With r2SCAN, we obtain for Ba3CuZnSb3 [R3] a formation energy from the elements of -0.95 eV atom⁻¹.
With r2SCAN+U, we obtain for CeYb4O5 [I4/m] a formation energy from the elements of -3.21 eV atom⁻¹.
Calculations on LaTcAsO [P4/nmm] with r2SCAN yield a formation energy from the elements of -1.99 eV atom⁻¹.
With r2SCAN+U, we obtain for Fr9Mn2O2F9 [Imm2, no. 44] a formation energy from the elements of -2.52 eV atom⁻¹.